DFT results

Compound	Space group	Theory	Remark	Alloy formation enthalpy from the P63mc parent compounds CdS and MgS [meV atom⁻¹]
Mg2CdS3	Cmc21	rev-vdW-DF2	doubtful: it includes the strain energy of another functional's geometry	0.289